Experimental results

Researchers measured Cr3Ge (β-W type, Pm-3n, 8 atoms per cell) and found that its unit cell volume is 98.8 Å³.
When Rb2CuF4 (K2NiF4 type, I4/mmm, Z = 2) is measured, the unit cell volume is 238.5 Å³.